{"compound": "tetragonal OPd", "method": "LDA", "cell volume V (Z = 2) [Å³]": 47.89}
{"compound": "monoclinic AgHgPSe4", "space_group": "Pc", "method": "LDA", "cell volume V (14 atoms) [Å³]": 328.2}
{"compound": "hexagonal zirconium iron germanide (ZrFe6Ge6)", "space_group": "P6/mmm", "method": "PBE", "unit cell volume (13 atoms) [Å³]": 180.2}
{"compound": "rhombohedral Li2Pb2Se2Te", "space_group": "R-3m", "method": "r2SCAN+rVV10", "unit-cell volume (hexagonal axes) [Å³]": 547.3, "number of formula units Z": 3}
{"compound": "tetragonal Pt2SSe", "space_group": "P-4m2", "method": "r2SCANh", "cell volume [Å³]": 80.00, "number of formula units Z": 1}
{"compound": "KLiSnTe2", "space_group": "C2/m", "method": "r2SCAN+rVV10", "cell volume V (Z = 4) [Å³]": 664.2}
{"compound": "tetragonal calcium magnesium sulfide (CaMgS2)", "space_group": "P4/mmm", "method": "LDA", "cell volume (Z = 1) [Å³]": 77.96, "volume per atom [Å³]": 19.49}
{"compound": "monoclinic intermetallic Au6Ag", "space_group": "C2/m", "method": "PET-OMAD-S (machine-learned potential)", "unit-cell volume [Å³]": 236.5, "number of atoms in the cell": 14, "volume per atom [Å³]": 16.89}